Simulation summary

Crystal  Space group  Case  Theory  Remark  Result  measured
antiperovskite BPbSc<sub>3</sub>  -  -  r²SCAN+rVV10  -  mass density 5.80 g/cm3; energy above the convex hull of competing phases -32 meV atom⁻¹; E<sub>coh</sub> per atom 5.04 eV per atom; D(E<sub>F</sub>) 0.22 per eV per atom  -
yttrium indium copper oxide (YIn<sub>2</sub>Cu<sub>3</sub>O<sub>6</sub>)  C2/m, No. 12  -  PBEsol  -  compression modulus 129 GPa  -
Be<sub>3</sub>Cl<sub>2</sub>O<sub>8</sub>S<sub>2</sub>  I-4, No. 82  -  HSE06  -  V/N 14 Å³ per atom  -
SrLaNi10  P6/mmm  -  r²SCAN  -  net magnetization 0.4 Bohr magnetons per atom  -
C  Fmmm  sheet, 4 layers  LDA  doubtful: the reference from which the result counts may be unsound  energy of cleavage 0.1 J/m^2  -
titanium niobium oxide (TiNb<sub>3</sub>O<sub>6</sub>)  R-3, No. 148  -  PBE  -  shear modulus G 73 GPa; E-modulus 189 GPa  -
ZrSn(BO3)2  R-3  -  HSE06  -  calculated band gap E<sub>g</sub> 4.5 eV  -
silver technetium iodide (Ag<sub>2</sub>TcI<sub>6</sub>)  P-31m, No. 162  -  r²SCAN+rVV10  -  maximum local magnetic moment 2.20 μB; magnetization 0.00 T; energy advantage of parallel spin alignment over the best alternative arrangement -9 meV per magnetic atom  -
Cl<sub>4</sub>TeV<sub>3</sub>  Cm, No. 8  -  r²SCAN  -  heat of formation -1.3 eV per atom  -
Br<sub>3</sub>Cu<sub>2</sub>Ga<sub>3</sub>Se<sub>4</sub>  Pm, No. 6  -  r²SCAN+D4  -  net magnetization 0.0 Bohr magnetons per atom  -
lithium nickel antimonide (Li<sub>5</sub>NiSb<sub>2</sub>)  Pmmn, No. 59  -  r²SCAN  -  mass density 3.82 g/cm3; energy above the convex hull of competing phases 103 meV atom⁻¹; E<sub>coh</sub> per atom 2.74 eV per atom; D(E<sub>F</sub>) 0.24 per eV per atom  -
magnesium tin oxide (MgSnO<sub>2</sub>)  R3m, No. 160  -  r²SCAN  -  mass density 4.725 g/cm3; average distance from each atom to its closest neighbor 2.052 Å; a-axis length 3.300 Å; average distance from the Sn site to its 4 nearest neighbors 2.391 Å  -
silver strontium tin selenide (Ag<sub>2</sub>SrSnSe<sub>4</sub>)  I222, No. 23  -  HSE06  -  net magnetization 0.0 Bohr magnetons per atom  -
ZnInGaTe4  I-4  -  r²SCAN  -  net magnetization 0.0 Bohr magnetons per atom  -
lutetium ruthenium oxide (LuRuO<sub>4</sub>)  Pca2<sub>1</sub>, No. 29  -  r²SCAN  -  V/N 12 Å³ per atom  -
HgGa2Se4  I-42m  -  r²SCAN+rVV10, with polar phonons by Feynman's polaron  -  m<sub>p</sub>* (large electron polaron) 0.140 mₑ  -
Cu<sub>3</sub>Al<sub>5</sub> intermetallic  Pmm2, No. 25  -  PBE+D3(BJ)  -  calculated band gap E<sub>g</sub> 0.0 eV  -
cobalt manganese oxide (Co<sub>2</sub>Mn<sub>3</sub>O<sub>8</sub>)  R3m, No. 160  -  r²SCAN+U  -  calculated band gap E<sub>g</sub> 0.8 eV  -
magnesium zinc oxide (MgZnO<sub>2</sub>)  P3m1, No. 156  -  LDA  -  effective mass of electrons 0.25 mₑ  -
NaInO<sub>2</sub> (sodium indate)  R-3m, No. 166  uniaxial strain ∥ [0001]: -1.5%  PBE+D4  -  E(ε) − E(0) 1.323 meV atom⁻¹; uniaxial tensile stress (negative in compression) -1.953 GPa  -
potassium molybdenum fluoride (KMo<sub>2</sub>F<sub>6</sub>)  I-4m2, No. 119  -  r²SCAN+U  -  heat of formation -2.6 eV per atom  -
scandium rhodium hydride (ScRhH<sub>4</sub>)  P4/mmm, No. 123  -  r²SCAN  -  heat of formation -0.4 eV per atom  -
barium magnesium iridium hydride (BaMg<sub>2</sub>IrH<sub>8</sub>)  P-3m1, No. 164  -  r²SCAN+rVV10  -  V/N 11 Å³ per atom  -
CoMn2O4  I41/amd  -  r²SCAN+U+rVV10  the magnetic order is undecided  maximum local magnetic moment 3.32 μB; magnetization 0.00 T; energy advantage of parallel spin alignment over the best alternative arrangement -59 meV per magnetic atom  CoMn2O4 (spinel): saturation moment per atom 0.014 μB (4 K)